{"compound": "Hg3(BH4)2Te2", "space_group": "C2", "method": "r²SCAN+rVV10", "ΔEf [eV atom⁻¹]": 0.01}
{"compound": "KScMo2O8", "space_group": "P-3m1", "method": "r²SCAN", "ΔEf [eV atom⁻¹]": -2.58}
{"compound": "ordered CuGa0.5In0.5O2", "space_group": "P-3m1", "method": "GGA-PBEsol", "ΔEf [eV atom⁻¹]": -1.25}
{"compound": "K2SrP2O6", "space_group": "C2/m", "method": "r²SCAN", "ΔEf [eV atom⁻¹]": -2.63}
{"compound": "SrRuRhAs2", "space_group": "I-4m2", "method": "vdW-DF2", "ΔEf [eV atom⁻¹]": -0.67}
{"compound": "NaCuHfS3", "space_group": "P21/m", "method": "r²SCAN", "ΔEf [eV atom⁻¹]": -1.40}
{"compound": "orpiment (As2S3)", "method": "PBE0", "ΔEf [eV atom⁻¹]": -0.16, "expt.": "formation enthalpy = -85.8 kJ/mol (α, orpiment, 298.15 K)"}
{"compound": "MgIr2Al2", "space_group": "P4/mbm", "method": "r²SCAN", "ΔEf [eV atom⁻¹]": -0.80}
{"compound": "Pb2SnNbO6", "space_group": "R3m", "method": "r²SCAN", "ΔEf [eV atom⁻¹]": -1.84}
{"compound": "Zr4Zn3Al", "space_group": "P4/mmm", "method": "r²SCAN", "ΔEf [eV atom⁻¹]": -0.34}
{"compound": "Nb3Mn2Pd", "space_group": "P4/mmm", "method": "OFR2", "remark": "doubtful: it includes the strain energy of another functional's geometry", "ΔEf [eV atom⁻¹]": -0.15}
{"compound": "Ti2TaSn", "space_group": "Fm-3m", "method": "LAK", "ΔEf [eV atom⁻¹]": -0.12}